First-principles data

| crystal | symmetry | case | method | unit cell dimension a [Å] | b lattice parameter [Å] | c-axis length [Å] | doped-site bond distance d_avg, averaged over the 4 nearest neighbours [Å] | relative change in volume per atom [%] |
|---|---|---|---|---|---|---|---|---|
| Al5As3Sb2 | Cm | Bi incorporated on the Sb sublattice (site 1 of 2), site fraction 1/6 | DFT (r2SCAN) | 13.78 | 4.163 | 10.21 | 2.691 | 0.511 |
| Fe3O3S2Sr2 | Pbam | N incorporated on the S sublattice, site fraction 1/8 | DFT (r2SCAN) | 7.385 | 10.12 | 3.945 | 2.298 | -1.067 |